{"compound": "rhombohedral RaCo2(PO4)2", "space_group": "R-3, #148", "method": "r²SCAN+U shifted to the HSE06 gap", "n_o(589 nm)": 1.77, "index of refraction along c at a wavelength of 589 nm": 1.76}
{"compound": "spinel Hf3N4", "system": "at a temperature of 600 K", "method": "r2SCAN", "median mean free path of heat carriers [nm]": 34, "median velocity of the phonons responsible for heat conduction [km/s]": 3.0, "median relaxation time of heat-carrying phonons [ps]": 12}
{"compound": "monoclinic CsGdFeO3", "space_group": "P2_1/m, #11", "method": "r²SCAN+U", "V/N [Å^3/atom]": 18.9}
{"compound": "hexagonal Sr3AlN3", "space_group": "P6_3/m, #176", "method": "r2SCAN", "average self-force constant of Sr [N/m]": 107, "average self-force constant of Al [N/m]": 330, "average self-force constant of N [N/m]": 157}